trigonal La2ThC2 [#164] / r²SCAN+rVV10 / calculated E_gap: 0.00 eV
wurtzite BeS / PBE+D3(BJ) / calculated E_gap: 3.57 eV; vs measured: BeS (F-43m): band gap = 5.5 eV
Aurivillius-phase SrBi2Ta2O9 [#36] / HSE06 hybrid DFT / calculated E_gap: 3.78 eV; vs measured: band gap = 3.94 eV (photoconductivity)
tetragonal CsAlTe2 [#119] / HSE06 hybrid DFT / calculated E_gap: 1.99 eV